melt-quenched amorphous Si₃₉.₄Ca₂.₅O₁₁.₆N₄₆.₅ by r²SCAN+rVV10 (remark: a learned potential made the glass) -> lattice vibrational entropy at room temperature 1.30 k_B per atom, phonon zero-point energy 108 meV/atom
melt-quenched amorphous Si₂₉.₃Ca₁₃.₈O₂₆.₂N₃₀.₈ by r²SCAN+rVV10 (remark: a learned potential made the glass) -> lattice vibrational entropy at room temperature 1.72 k_B per atom, phonon zero-point energy 95.1 meV/atom
melt-quenched amorphous Si₁₈.₂Al₁₀.₅B₇.₆O₆₃.₆ by r²SCAN+rVV10 (remark: a learned potential made the glass) -> lattice vibrational entropy at room temperature 1.68 k_B per atom, phonon zero-point energy 106 meV/atom
melt-quenched amorphous nickel-boron-phosphorus (52 at.% Ni, 40 at.% B and 8 at.% P) by r2SCAN (remark: a learned potential made the glass) -> lattice vibrational entropy at room temperature 2.50 k_B per atom, phonon zero-point energy 63.4 meV/atom
melt-quenched amorphous GeSe₄ by r²SCAN+rVV10 (remark: a learned potential made the glass) -> lattice vibrational entropy at room temperature 5.00 k_B per atom, phonon zero-point energy 27.3 meV/atom
melt-quenched amorphous Si:H (57 at.% Si and 43 at.% H, mass density 1.706 g cm⁻³) by r²SCAN+rVV10 (remark: a learned potential made the glass) -> lattice vibrational entropy at room temperature 1.83 k_B per atom, phonon zero-point energy 123 meV/atom
melt-quenched amorphous Al₂₃Si₁₄.₁O₆₂.₈ by r²SCAN+rVV10 (remark: a learned potential made the glass) -> lattice vibrational entropy at room temperature 1.65 k_B per atom, phonon zero-point energy 96.6 meV/atom
melt-quenched amorphous germanium-antimony-tellurium (48 at.% Ge, 14 at.% Sb and 38 at.% Te) by r²SCAN+rVV10 (remark: a learned potential made the glass) -> lattice vibrational entropy at room temperature 5.28 k_B per atom, phonon zero-point energy 22.7 meV/atom